Simulation summary

Compound  Symmetry  Method  VB1–VB2 splitting [eV]
monoclinic lithium scandium titanium sulfide (Li2Sc2TiS6)  C2/m  r²SCAN  0.01
tetragonal KH4F5  I41/a  r²SCAN  0.00
MgAl2B28  Cm  r²SCAN  0.33
Li2SnSe3·7H2O  P-1  r2SCAN+rVV10  0.06
rhombohedral platinum bromide (PtBr3)  R-3  r2SCAN+rVV10  0.00
hexagonal Pb7Cl2F12  P-6  r²SCAN  0.26
rhombohedral thallium tin chloride (Tl6SnCl8)  R-3  r2SCAN+rVV10  0.66
monoclinic CsMgCl3·6H2O  C2/c  r²SCAN  0.00
triclinic C11H9ClN2  P-1  r2SCAN+rVV10  0.05
triclinic CsPaH2Br8  P-1  r2SCAN+rVV10  0.01
monoclinic lanthanum yttrium indium oxide (La2YInO6)  P21/c  r²SCAN  0.00
orthorhombic strontium tin selenide (SrSn2Se3)  Immm  r2SCAN+rVV10  1.12